First-principles data

## CuAgIn₂ (No. 38)
r²SCAN results
reflectance at 450 nm: 78 %
reflectance at 550 nm: 76 %
reflectance at 633 nm: 76 %
reflectance at 650 nm: 76 %

## Ta₃CrB₈ (No. 191)
r²SCAN results
reflectance at 450 nm: 56 %
reflectance at 550 nm: 63 %
reflectance at 633 nm: 67 %
reflectance at 650 nm: 68 %

## Y₂NbPd₉ (No. 123)
r²SCAN results
reflectance at 450 nm: 53 %
reflectance at 550 nm: 53 %
reflectance at 633 nm: 60 %
reflectance at 650 nm: 61 %

## thiospinel Ni2CoS4 (Fd-3m)
r²SCAN results
reflectance at 450 nm: 46 %
reflectance at 550 nm: 48 %
reflectance at 633 nm: 47 %
reflectance at 650 nm: 47 %